Computed values

Fe4Co3Ni [P4/mmm] by AM05 → magnetic moment 16.76 μB/formula unit
CaCrMoO6 [Cm] by HSE06 (remark: another spin order may be lower) → magnetic moment 2.00 μB/formula unit
Li3MnSiO4(O2) [P21/m] by HSE06 → magnetic moment 0.00 μB/formula unit
Rh3Tl2Pb [P6/mmm] by r²SCAN → magnetic moment 0.00 μB/formula unit
LaPdCo4 [Cmmm] by r²SCAN (remark: another spin order may be lower) → magnetic moment 6.38 μB/formula unit
BaZnPF [P4/nmm] by r²SCAN → magnetic moment 0.00 μB/formula unit
KPdAs [P4/nmm] by r2SCAN+rVV10 → magnetic moment 0.00 μB/formula unit
CrMoC2 [R-3m] by PBEsol (remark: another spin order may be lower) → magnetic moment 1.56 μB/formula unit
CoPt2RhO5 [Imm2] by r2SCAN+U (remark: the magnetic order is undecided) → magnetic moment 0.54 μB/formula unit
Sc4ZrTaCo6 [I4/mmm] by r2SCAN+rVV10 (remark: another spin order may be lower) → magnetic moment 3.47 μB/formula unit
TaCr2AlC2 [P63/mmc] by HSE06 (remark: other calculations of this phase find no net moment) → magnetic moment 4.58 μB/formula unit
Ti4Ag3 [I4/mmm] by r²SCAN → magnetic moment 0.00 μB/formula unit
Pt3S2 [R32] by r²SCAN → magnetic moment 0.00 μB/formula unit
MgHgZn2S4 [I-42m] by r2SCAN+rVV10 → magnetic moment 0.00 μB/formula unit
Ni2Pd3Ag [P4/mmm] by r²SCAN (remark: the magnetic order is undecided) → magnetic moment 0.00 μB/formula unit
zinc-blende CdSe [F-43m] by HSE06+D3 → magnetic moment 0.00 μB/formula unit
Li2YScO4 [P4122] by r²SCAN → magnetic moment 0.00 μB/formula unit
Zr6RuRhCu [I4cm] by r²SCAN → magnetic moment 0.00 μB/formula unit
Tl2BiBr5 [Pnma] by r2SCAN+rVV10 → magnetic moment 0.00 μB/formula unit
V3Re2Os2Al [I4/mmm] by r²SCAN → magnetic moment 0.00 μB/formula unit
Magnéli phase V5O9 [P-1] by B3LYP → magnetic moment 7.0 μB/formula unit
Cs2ZnH4 [Pnma] by r2SCAN+rVV10 → magnetic moment 0.00 μB/formula unit
Li3Ni5O10 [P1] by r2SCAN+U → magnetic moment 0.00 μB/formula unit
TiSnSb [Fddd] by r2SCAN+rVV10 → magnetic moment 0.00 μB/formula unit